Simulation summary

Crystal	Symmetry	System	Method	Remark	Result
Au2CrO2	P-3m1	-1% biaxial strain in the (0001) plane	DFT-r2SCAN	doubtful	D(E) averaged from about 0.2 eV below to about 0.2 eV above E_F 0.373 states/eV per atom
rhombohedral MgMnS8Sc4	R3m	at 600 K	DFT-r2SCAN	-	lattice thermal conductivity (k_L) 2.4 W/mK; lattice thermal conductivity κ_pure of isotopically pure material 2.4 W/mK; lattice thermal conductivity at a grain size of 100 nm 1.7 W/mK; thermal diffusivity α (lattice only) 1.3 mm²/s; C_V/V 1.86 MJ/(m³ K); anharmonic phonon linewidth as a percentage of phonon frequency (weighted by heat capacity) 4.1